* AgLiHgSiS4 (I-4): PBEsol+D3(BJ) unit cell volume 326.3 Å³, number of atoms in the cell 16, volume per atom 20.40 Å³
* MnP-type FeAs: SevenNet-l3i5 (machine-learned potential) unit-cell volume (8 atoms) 107.7 Å³, volume per atom 13.46 Å³
* β-W: LDA conventional cell volume (8 atoms) 125.5 Å³, volume per atom 15.68 Å³
* Zr2Ag2In3Sn (Fmmm): SevenNet-0 (machine-learned potential) volume of the unit cell 690.3 Å³, number of formula units Z 4
* trigonal Ni2AuIn2 (P3m1): r²SCAN volume of the conventional unit cell 84.24 Å³, number of atoms in the cell 5
* orthorhombic YbCo2Si2 (Fmmm): r²SCAN cell volume V 288.5 Å³, number of atoms in the cell 20
* rhombohedral Al2AsSb (R3m): GGA-PBEsol conventional cell volume (hexagonal axes) 311.0 Å³, number of formula units Z 3
* zinc-blende GaSb (F-43m): PET-MAD-S 1.6+D3(BJ) (machine-learned potential) cell volume (Z = 4) 227.3 Å³
* BaRuIrGe2 (I-4m2): GGA-PBEsol unit cell volume (10 atoms) 201.4 Å³, volume per atom 20.14 Å³
* orthorhombic Ga2OTeI2 (Pmm2): r2SCAN+rVV10 unit-cell volume (6 atoms) 151.5 Å³
* MgGa2P2 (R-3m): MACE-MPA-0 (machine-learned potential) unit cell volume (hexagonal axes) 296.8 Å³, number of atoms in the cell 15
* D019 Ti3Sn (P63/mmc): PET-MAD-S 1.6 (machine-learned potential) volume of the conventional unit cell 143.8 Å³, number of atoms in the cell 8
* cubic Cu2In (Fd-3m): MS-PBEl volume of the conventional unit cell 350.9 Å³, number of atoms in the cell 24
* KBaP (F-43m): MACE-MPA-0 (machine-learned potential) conventional cell volume 438.8 Å³, number of formula units Z 4, volume per atom 36.57 Å³
* Ti3GeO8 (P2): GGA-PBEsol conventional cell volume (12 atoms) 118.6 Å³
* orthorhombic InAl2GaP3As (Amm2): HSE volume of the unit cell (16 atoms) 357.0 Å³, volume per atom 22.31 Å³